First-principles data

CaPuO₂(SeO₃)₂ (No. 2) | r2SCAN | unit cell volume: 369.4 Å³ | number of formula units Z: 2 | volume per atom: 15.39 Å³
Hg₄SeTe₃ (No. 25) | LDA | unit-cell volume: 259.3 Å³ | number of atoms in the cell: 8
Pb₂BiTaO₆ (No. 38) | MACE-MPA-0 (machine-learned potential) | unit cell volume (20 atoms): 351.4 Å³
CuZnS₄ (No. 14) | PET-OMat-S (machine-learned potential) | volume of the unit cell: 206.0 Å³ | number of formula units Z: 2
Mg₃Mn₂₀P₆ (No. 225) | PBE | unit cell volume (116 atoms): 1420 Å³
brunogeierite (Fe₂GeO₄) | vdW-DF3-opt2 | unit-cell volume (Z = 8): 590.2 Å³
tetragonal CsPb2Br5 (I4/mcm) | revTPSS | volume of the conventional unit cell: 1137 Å³ | number of atoms in the cell: 32
NbPt₂ (No. 71) | HISS | volume of the conventional unit cell: 93.08 Å³ | number of atoms in the cell: 6